Task: estimate the HSE06 with spin–orbit coupling result for BiAs2S4 [P1].
Answer: intrinsic σ/τ along the most conductive axis at 900 K 0.0023 ×10¹⁸ per Ω m s, undoped σ/τ along the second-best conducting axis at 900 K 0.0015 ×10¹⁸ per Ω m s and smallest principal value of intrinsic σ/τ at 900 K 0.00095 ×10¹⁸ per Ω m s